InCa2BaO4F (space group I4/mcm) / PBEsol / unit-cell volume 520.2 Å³ / number of atoms in the cell 36 / volume per atom 14.45 Å³
Ti2GeAsTe2 (space group P-4m2) / SCAN+rVV10 / volume of the conventional unit cell (Z = 1) 127.9 Å³
Fe2V3C2 (space group I4/mmm) / PBEsol / cell volume V (14 atoms) 138.0 Å³ / volume per atom 9.860 Å³
indium monotelluride (space group I4/mcm) / PET-MAD-S 1.6 (machine-learned potential) / unit-cell volume 530.6 Å³ / number of atoms in the cell 16
cubic CsPbCl3 (space group Pm-3m) / PET-OMAD-S (machine-learned potential) / conventional cell volume 177.2 Å³ / number of formula units Z 1
Bi2TeS2 (space group R3m) / r²SCAN+rVV10 / conventional cell volume (hexagonal axes, Z = 3) 432.9 Å³
NpHgSrBr6 (space group P312) / r²SCAN+rVV10 / volume of the unit cell 354.7 Å³ / number of atoms in the cell 9
Pb2SeTe (space group R-3m) / vdW-DF-cx / unit-cell volume (hexagonal axes) 377.9 Å³ / number of formula units Z 3 / volume per atom 31.49 Å³
Pd8AuBi2 (space group Imm2) / r2SCAN / unit cell volume 381.5 Å³ / number of formula units Z 2 / volume per atom 17.34 Å³
Ag2SrSiS4 (space group I-42m) / r²SCAN+rVV10 / unit cell volume 344.6 Å³ / number of atoms in the cell 16
V2TiCrO6 (space group R3) / r²SCAN+rVV10 / unit cell volume (hexagonal axes, Z = 3) 299.1 Å³
Mg4KSb3 (space group P4/mmm) / AM05 / cell volume V 244.5 Å³ / number of atoms in the cell 8
InPS4 (space group I-4) / r2SCAN / volume of the conventional unit cell (Z = 2) 298.3 Å³
V3BaO6 (space group R3m) / PBE+U / unit cell volume (hexagonal axes) 344.4 Å³ / number of atoms in the cell 30
MnCd2Te3 (space group P6_3mc) / HSE06 (remark: not the ground state) / unit-cell volume 414.2 Å³ / number of atoms in the cell 12
Cu2LaLiP2 (space group P-3m1) / r2SCAN / unit cell volume (6 atoms) 97.04 Å³
3R-MoSSe / optB88-vdW / volume of the unit cell (hexagonal axes) 177.9 Å³ / number of atoms in the cell 9
Zr2Ra3O7 (space group I4/mmm) / r2SCAN / volume of the unit cell (Z = 2) 403.9 Å³
Al3Ba3SiGe2 (space group R32) / PET-MAD-S 1.6 (machine-learned potential) / volume of the conventional unit cell (hexagonal axes) 758.5 Å³ / number of formula units Z 3
GaPdLiF6 (space group P-31c) / PET-OMat-S (machine-learned potential) / cell volume V (Z = 2) 214.8 Å³ / volume per atom 11.93 Å³
body-centered cubic molybdenum / MEAM (force field) / unit-cell volume (2 atoms) 31.15 Å³
Ni7PtMnPd3 (space group Pmm2) / PBEsol / volume of the conventional unit cell 145.7 Å³ / number of atoms in the cell 12 / volume per atom 12.14 Å³
CsAlSiO4 (space group F-43m) / r2SCAN / unit cell volume (28 atoms) 469.3 Å³
Cu2AgPd3 (space group P-3m1) / MACE-MPA-0 (machine-learned potential) / cell volume V (6 atoms) 88.81 Å³ / volume per atom 14.80 Å³
Co2Mo3Nb2Si (space group Ibam) / PBE / cell volume V 469.1 Å³ / number of formula units Z 4 / volume per atom 14.66 Å³
Ga3AlPAs2Sb (space group P1) / HSE06 / volume of the conventional unit cell 188.9 Å³ / number of formula units Z 1
Ca3BaTe4 (space group P4/mmm) / r2SCAN / volume of the unit cell 286.0 Å³ / number of formula units Z 1
CuCaSrO2Cl2 (space group I4mm) / r2SCAN / unit cell volume 237.2 Å³ / number of formula units Z 2 / volume per atom 16.94 Å³
TaSe2 (space group R-3m) / optPBE-vdW / conventional cell volume (hexagonal axes) 212.1 Å³ / number of formula units Z 3
SnAl2ZnN4 (space group I-42m) / optPBE-vdW / unit cell volume 195.8 Å³ / number of formula units Z 2
palladium diphosphide (space group C2/c) / PET-MAD-S 1.6 (machine-learned potential) / unit-cell volume (Z = 4) 202.0 Å³
W5TaMo3 (space group Imm2) / r2SCAN / conventional cell volume 289.3 Å³ / number of formula units Z 2